First-principles data

orthorhombic NiPd₃Ti₂Ge₃ (Amm2, orthorhombic) / DFT (PBEsol) / cell volume V (Z = 2) 267.4 Å³
GaSb-I / r²SCAN+D3(BJ) / cell volume V (Z = 4) 227.3 Å³
Rb2MgZn2Si2H10 (P-1) / r2SCAN meta-GGA / volume of the unit cell (17 atoms) 264.9 Å³
tetragonal HfO₂ / BLYP / unit cell volume 70.68 Å³ / number of atoms in the cell 6
MgCdI4 (P2/m) / SevenNet-0+D3(BJ) (machine-learned potential) / volume of the unit cell 207.8 Å³ / number of formula units Z 1
CdTa2O6 (P42/mnm) / SevenNet-l3i5 (machine-learned potential) / volume of the unit cell (Z = 2) 230.7 Å³
monoclinic Ge₂SiN₄ (Pm, monoclinic) / DFT (PBEsol) / unit-cell volume (14 atoms) 163.9 Å³
ThP (Pm-3m) / PET-MAD-S 1.6 (machine-learned potential) / unit cell volume (2 atoms) 45.18 Å³ / volume per atom 22.59 Å³
trigonal Au₂NpCsSb₂ (P3̄m1, trigonal) / r²SCAN+rVV10 / volume of the unit cell 183.6 Å³ / number of formula units Z 1
trigonal Cr₄W₃Nb₂ (P3̄m1, trigonal) / HSE12s / volume of the conventional unit cell (Z = 1) 128.0 Å³
CsCl-type LiAu (Pm-3m) / PET-OMat-S (machine-learned potential) / unit cell volume (Z = 1) 30.50 Å³ / volume per atom 15.25 Å³
Mg5ZnO6 (C2/m) / r2SCAN meta-GGA / conventional cell volume (24 atoms) 223.4 Å³
tetragonal EuSe₂ (I4/mcm, tetragonal) / vdW-DF2 / volume of the conventional unit cell 344.5 Å³ / number of atoms in the cell 12
orthorhombic TiHfSiGeO₈ (Imm2, orthorhombic) / r2SCAN meta-GGA / unit cell volume 240.5 Å³ / number of formula units Z 2
Si4GeC3 (P-43m) / DFT (PBE) / unit cell volume (Z = 1) 102.8 Å³ / volume per atom 12.85 Å³
monoclinic Ga₂CuAgS₂Te₂ (C2, monoclinic) / optPBE-vdW / unit cell volume 405.2 Å³ / number of formula units Z 2 / volume per atom 25.33 Å³